Computed values

Bi2NiRuO8 [Cmmm]
functional: r²SCAN
site-averaged Ni spin moment (incl. induced contributions): 1.87 μB
site-averaged Ru spin moment (incl. induced contributions): 2.12 μB

Nb2Sr2O7 [Cmcm, #63]
functional: r²SCAN
ρ: 5.095 g/cm^3
mean NN distance: 2.043 Å
lattice parameter along the a axis: 3.969 Å
b-axis lattice constant: 27.20 Å
lattice constant c: 5.711 Å
average bond length from Nb to its 6 closest atoms: 1.999 Å
measured: Nb2Sr2O7 (Cmc21): density 5.206 g/cm³ (from XRD lattice parameters)

Zn2Cu2Ca3P4 [P-3m1, #164]
functional: r²SCAN
root-mean-square displacement of Ca along one axis at 298 K: 0.088 Å
root-mean-square displacement of Cu along one axis at 298 K: 0.088 Å
root-mean-square displacement of Zn along one axis at 298 K: 0.095 Å
root-mean-square displacement of P along one axis at 298 K: 0.080 Å

Sr2Co3 [P-3m1]
functional: r2SCAN+rVV10
Fermi-level density of states: 0.60 per eV per atom

SrCaCuO2Cl2 [I4mm]
functional: r2SCAN+U
abs(CQ) for Ca: 0.753 MHz
highest nuclear quadrupole resonance frequency of calcium: 0.161 MHz
Vzz(Cu): -9.74 ×10²¹ V/m²
asymmetry parameter η of the Cu EFG tensor: 0.00
abs(CQ) for Cu: 51.8 MHz
highest nuclear quadrupole resonance frequency of copper: 25.9 MHz

hexagonal SnMn3
functional: r²SCAN
remark: metallic, and in good metals electrons carry most of the heat
K/μ: 1.58
longitudinal sound velocity: 4.45 km/s
transverse wave speed cT: 2.61 km/s
mean sound speed: 2.89 km/s
Debye temperature (ΘD): 338 K
amorphous limit of the lattice thermal conductivity: 0.83 W/(m K)

YTlS2 [R-3m], on the lattice of YTlSe2
functional: HISS
calculated energy gap: 2.30 eV

ZnHg2CaS4 [P3m1, #156]
functional: PBEsol
softest optical mode frequency at q = 0 (negative if unstable): 19.87 cm-1
mean κ_lat (T = 300 K): 1.172 W/(m K)
phonon thermal conductivity perpendicular to the c-axis at 300 K: 1.513 W/(m K)
average κL at 300 K (isotopically pure): 1.177 W/(m K)